{"compound": "Pd1 Sn2 Ti6", "space_group": "P6̄2m", "method": "r²SCAN+SOC", "cell volume V (9 atoms) [Å³]": 162.2}
{"compound": "F2 H1 Na3", "space_group": "P3̄m1", "method": "B1WC", "cell volume V (Z = 1) [Å³]": 76.31}
{"compound": "Co1 Cr1 Ga1 Ru1", "space_group": "F4̄3m", "method": "DFT (PBEsol)", "cell volume V [Å³]": 194.8, "number of formula units Z": 4}
{"compound": "Ti3SiSe8", "space_group": "C2/m", "method": "PET-MAD-S 1.6 (machine-learned potential)", "cell volume V [Å³]": 521.9, "number of atoms in the cell": 24, "volume per atom [Å³]": 21.75}